ordered In0.4Al0.6N (C2/m, monoclinic) (+1% (001) biaxial strain) was studied in DFT (PBEsol), where its harmonic average of the effective mass of holes over crystal directions equals 0.587 m0, its energy relative to the unstrained structure equals 2.375 meV per atom and its mean biaxial stress (tension positive) equals 3.851 GPa.
ordered Si0.5Ge1.5N2O (P1, triclinic) was studied in DFT-LDA, where its harmonic average of the effective mass of holes over crystal directions equals 1.636 m0.
Within DFT (PBEsol), ordered Ba0.25Ca0.75GeO3 (Pm, monoclinic) (under biaxial strain of -3.6% in the (100) plane, other dimensions fixed) (remark: doubtful) is found to have a harmonic average of the effective mass of holes over crystal directions of 1.137 m0 and an energy relative to the unstrained structure of 41.44 meV per atom.
ordered Ba0.5Sr0.5HfO3 (P4/mmm, tetragonal) was studied in r2SCAN meta-GGA (remark: doubtful), where its harmonic average of the effective mass of holes over crystal directions equals 1.250 m0.